Task: estimate the r²SCAN-L result for Zr₃Pt₂Si₄ (space group No. 12).
Answer: formation energy -0.86 eV per atom

Q: What does r²SCAN give for La₆CS₅ (space group No. 12) (remark: metallic, and in good metals electrons carry most of the heat)?
A: The bulk over shear modulus is 1.80, the longitudinal sound speed is 5.11 km/s, the transverse sound speed is 2.89 km/s, the mean sound speed is 3.21 km/s, the Debye temperature is 327 K and the minimum lattice thermal conductivity is 0.71 W/(m K).

Q: What does r²SCAN give for Rh₂CuZn₃ (space group No. 123)?
A: The volume is 13.0 Å³ per atom.

Q: What does r²SCAN give for DyYN₂ (space group No. 123)?
A: The nearest neighbours (Dy–N) is 2.45 Å and the nearest neighbours (Y–N) is 2.45 Å.

Q: What does r²SCAN give for LaAsO₃ (space group No. 11)?
A: The formation energy is -2.67 eV per atom.

As measured, Rb3Sb2Br9 (trigonal) has an optical gap of 2.48 eV.
Task: estimate the r²SCAN result for Rb₃Sb₂Br₉ (space group No. 14).
Answer: r2SCAN gap without the coupling 2.38 eV

Task: estimate the HSE result for H at an interstitial site in Sr₆Al₇O₁₆F (space group No. 122).
Answer: transition level above valence band (+1/-1) 3.79 eV and transition level below conduction band (+1/-1) 1.48 eV

Q: What does isotropic Eliashberg theory in r²SCAN give for Nb₅C₄N (space group No. 164)?
A: The superconducting temperature by isotropic Eliashberg theory is 4.7 K.

Task: estimate the r²SCAN result for Ce₄RuPt₃ (space group No. 25).
Answer: field gradient Vzz (Ru) 9.69 ×10²¹ V/m², field gradient's asymmetry (Ru) 0.87, quadrupole coupling size (Ru) 108 MHz and highest NQR line (Ru) 29.1 MHz

Q: What does r²SCAN give for CsLiLa₂O₄ (space group No. 63)?
A: The mean electron effective mass is 0.84 electron masses.

Q: What does r²SCAN with spin–orbit coupling give for MgZnSe₂ (space group No. 122)?
A: The valence split off energy is 0.37 eV, the valence spin splitting is 0.00 meV and the conduction spin splitting is 0.00 meV.

Q: What does r²SCAN+rVV10 give for C₄H₄O₃N₂ (space group No. 2)?
A: The energy above hull is 127 meV/atom, the cohesive energy is 5.06 eV/atom and the density is 1.90 g/cm³.

Task: estimate the r²SCAN+rVV10 result for Ag3NbS4 (space group P-43m).
Answer: density 4.21 g/cm³, energy above competing phases 41 meV/atom and cohesive energy 4.08 eV/atom

Task: estimate the r²SCAN+rVV10 result for PtInTe₄ (space group No. 12).
Answer: elastic constant (C46) -3.6 GPa

Task: estimate the r²SCAN result for WPt₄Cu (space group No. 12).
Answer: field gradient Vzz (W) 17.9 ×10²¹ V/m², field gradient's asymmetry (W) 0.74, field gradient Vzz (Cu) 3.46 ×10²¹ V/m², field gradient's asymmetry (Cu) 0.67, quadrupole coupling size (Cu) 18.4 MHz and highest NQR line (Cu) 9.86 MHz

Q: What does PET-OMAD-S (machine-learned potential) give for ZrTaW2C4 (space group P21/m)?
A: The volume is 11.0 Å³ per atom.

Q: What does r²SCAN give for HgPt₂S₃ (space group No. 164)?
A: The net magnetic moment is 0.00 μB per atom.

Q: What does r²SCAN give for CaInSi (space group P3m1) (spin-orbit: if heavy)?
A: The logarithmic mean energy of the phonons that couple in r2SCAN, with any correction for spin-orbit coupling is 7.8 meV, the London penetration depth without defects in r2SCAN, with any correction for spin-orbit coupling is 71 nm, the coherence length without defects in r2SCAN, with any correction for spin-orbit coupling is 79 nm, the spread of the superconducting gap over the Fermi surface in r2SCAN, with any correction for spin-orbit coupling is 57 %, the product of λ and the phonons' mean square energy in r2SCAN, with any correction for spin-orbit coupling is 149 meV² and the thermodynamic critical field at 0 K is 43 mT.

Task: estimate the r²SCAN+rVV10 result for SrBiSe3 (space group P212121).
Answer: electrons per atom (filled shells, Bi 6s) 1.9, band centre from the valence band top (filled shells, Bi 6s) -10.47 eV, electrons per atom (filled shells, Bi 6p) 2.3, electrons per atom (filled shells, Se 4p) 4.8 and band centre from the valence band top (filled shells, Se 4p) -2.15 eV

Task: estimate the r²SCAN result for CaPtZn (space group No. 62).
Answer: plasma frequency 4.72 eV, rms Fermi velocity 7.27 ×10⁵ m/s, resistivity times mean free path 16.6 ×10⁻¹⁶ Ω m², lowest plasma frequency 4.29 eV, highest plasma frequency 5.28 eV and resistivity times mean free path along best axis 13.2 ×10⁻¹⁶ Ω m²

Q: What does BLYP give for an In atom occupying a Ge lattice site (next to 1 Ge and 3 Si) in Ge₃Si₇C₂ (space group No. 156) (sublattice concentration 1/12) (remark: doubtful: it includes the strain energy of another functional's geometry)?
A: The substitution energy is 1.36 eV.

Task: estimate the GGA-PBEsol result for Ca₂Y₃LuO₈ (space group No. 8).
Answer: theoretical band gap 2.99 eV

Q: What does r²SCAN give for La₃Al₂Sn₂ (space group No. 71)?
A: The plasma frequency is 2.04 eV, the rms Fermi velocity is 3.40 ×10⁵ m/s, the resistivity times mean free path is 44.4 ×10⁻¹⁶ Ω m², the lowest plasma frequency is 0.78 eV, the highest plasma frequency is 3.08 eV and the resistivity times mean free path along best axis is 21.3 ×10⁻¹⁶ Ω m².

Task: estimate the r²SCAN result for N-terminated diamond (001) contacted by HfRh₃.
Answer: interface energy 2.91 J/m²

Q: What does r²SCAN+rVV10 give for Tl3BS4 (space group C2)?
A: The electron density of states mass is 1.1 m_e, the effective density of conduction states at 300 K is 3.1e+19 per cm³, the distance to the next conduction band is 0.57 eV, the hole mass is 1.2 m_e, the hole density of states mass is 3.1 m_e and the effective density of valence states at 300 K is 1.4e+20 per cm³.

Task: estimate the r²SCAN result for RbK₃P₂O₇ (space group No. 20).
Answer: field gradient Vzz (Rb) -3.12 ×10²¹ V/m², field gradient's asymmetry (Rb) 0.16, quadrupole coupling size (Rb) 10.1 MHz, highest NQR line (Rb) 5.06 MHz, field gradient Vzz (P) 6.83 ×10²¹ V/m² and field gradient's asymmetry (P) 0.13

Q: What does DD-RSH-CAM give for S on the Zn site in Zn₅Te₄S (space group No. 44) (2a (0, 0, 0)) (remark: further charges may be stable)?
A: The transition level above valence band (0/-1) is 1.37 eV, the transition level below conduction band (0/-1) is 0.99 eV, the transition level above valence band (-1/-2) is 1.42 eV and the transition level below conduction band (-1/-2) is 0.94 eV.

Q: What does HSE give for the (100) facet of Sn₅TeSe₄ (space group No. 79) (outermost layer half a layer of SnTe, subsurface SnSe, from the bulk band edges)?
A: The surface ionization energy is 4.38 eV.

Q: What does r²SCAN give for HfPd₄Pt₄ (space group No. 139)?
A: The field gradient's asymmetry (Hf) is 0.00, the field gradient Vzz (Pd) is 2.66 ×10²¹ V/m² and the field gradient's asymmetry (Pd) is 0.60.

Q: What does r²SCAN give for (NH₄)₂NaRh(NO₂)₆ (space group No. 202)?
A: The gap slope with pressure is -22.0 meV/GPa, the theoretical gap slope with log volume is 0.57 eV, the theoretical least direct gap slope with log volume is 0.49 eV and the hydrostatic bulk modulus is 26.1 GPa.

Task: estimate the HSE result for the (0001) surface of K5AuP2 (space group P63/mmc) (ending in K over P, from the bulk band edges).
Answer: surface ionization energy 2.07 eV

Q: What does HSEsol give for C11b Cr₂Al (pressurized to 4 GPa)?
A: The volume is 11.7 Å³ per atom.